Calculations on Na3Rh2PuS6 (C2/m, monoclinic) with r²SCAN shifted to the HSE06 gap yield a refractive index at long wavelengths of 2.87, an electronic permittivity of 8.23, a refractive index at 589 nm of 2.81, a birefringence at long wavelengths of 0.568, a birefringence at 589 nm of 0.367 and an onset of direct absorption at 1 per μm of 1.76 eV.

Calculations on RbBe2P3O10 (C2/c) with r2SCAN yield a strongest infrared line of 678 cm-1, a strongest infrared line's intensity of 1508 km/mol, a total infrared intensity of 10891 km/mol and a highest polar longitudinal frequency of 1307 cm-1.

Calculations on MnCuAl2 (P4/mmm, tetragonal) with r2SCAN yield an interband ε2 (3 eV) of 15 and an interband ε2 (5 eV) of 10.

With r2SCAN, we obtain for Ra2MgPaO6 (Fm-3m) a site moments (Pa) of 0.04 μB and a site moments (O) of 0.16 μB.

Calculations on electrons as charge carriers in Bi4GeSe7 (P-3m1, trigonal) with r²SCAN with spin–orbit coupling (remark: The undoped crystal's own electrons and holes change the coefficient by 10 μV/K or more up to 10¹⁸ per cm³ at 300 K, up to 10¹⁹ at 600 K and up to 10¹⁹ at 900 K, and the second set's often at heavier doping and lower temperature too. Those values hang on the gap, and on giving electrons and holes the same relaxation time. r2SCAN usually makes a gap too narrow. HSE06 gives these bands a gap of 0.23 eV) yield a Seebeck coefficient at 600 K (doping 1e+18 per cm³) of -81 μV/K, a Seebeck coefficient at 600 K (doping 1e+19 per cm³) of -163 μV/K and a Seebeck coefficient at 600 K (doping 1e+20 per cm³) of -83 μV/K.

Calculations on TaCu5 (P4/mmm, tetragonal) with PET-OMat-S (machine-learned potential) yield a volume of 13.0 Å³/atom.

With r²SCAN and r²SCAN+rVV10, we obtain for Ca4Bi2O (I4/mmm, tetragonal) a static dielectric constant of 25.2.

Experimentally, Al2O3 (phase not stated) has a defect level above the valence band of 0.7 eV (for Mg, acceptor, Al site, hole emission energy, thermal annealing kinetics). Experimentally, Al2O3 (sapphire, R-3c) has a defect level above the valence band of 0.7 eV (single crystal, for Mg, 220 to 300 K, acceptor, thermal energy to free trapped hole, compensated crystals after UV excitation, thermal recombination kinetics). With DD-RSH-CAM, we obtain for Mg on Al's site in Al2O3 (Pbcn) (remark: further charges may be stable) a transition level above valence band (+1/0) of 1.79 eV, a transition level below conduction band (+1/0) of 7.54 eV, a transition level above valence band (0/-1) of 2.24 eV and a transition level below conduction band (0/-1) of 7.09 eV.

Calculations on MgPt2Si2 (C2/m) with r2SCAN yield an elastic constant (C46) of -13.2 GPa.

With r2SCAN, we obtain for Ta3NbHf2C6 (P3m1, trigonal) (in the Ta3NbTi2C6 lattice) a density of states within about 0.4 eV of the Fermi level of 0.264 states/eV per atom.

In the lab, FeO (wüstite, NaCl type, Fm-3m) shows a density of 5.7 g/cm³ (iron-deficient Fe1-xO). With r²SCAN+U, we obtain for iron monoxide (Immm, orthorhombic) a density of 5.84 g/cm³.

With r2SCAN, we obtain for ZrCu2Zn3 (P63/mmc, hexagonal) an interband ε2 (3 eV) of 16 and an interband ε2 (5 eV) of 11.

Calculations on Zr3TiFe8 (R3m) with r2SCAN yield an electrons per atom (filled shells, Zr 4d) of 3.2, a band centre from the Fermi level (filled shells, Zr 4d) of -2.40 eV, an electrons per atom (filled shells, Ti 3d) of 2.8, a band centre from the Fermi level (filled shells, Ti 3d) of -1.92 eV, an electrons per atom (filled shells, Fe 3d) of 6.7 and a band centre from the Fermi level (filled shells, Fe 3d) of -2.60 eV.

With r²SCAN+rVV10 shifted to the HSE06 gap, we obtain for Ra(PF6)2 (P1) a refractive index at long wavelengths of 1.41, an electronic permittivity of 1.98, a refractive index at 589 nm of 1.41, a birefringence at long wavelengths of 0.004, a birefringence at 589 nm of 0.004 and a Abbe number of 140.

Calculations on Cs2LiBi (Cmcm) with r²SCAN+rVV10 yield an electron effective mass of 0.20 m_e.

With r2SCAN, we obtain for samarium orthovanadate (I41/a, tetragonal) (remark: 4f levels left out) an energy above hull of 21 meV/atom and a density of 5.91 g/cm³.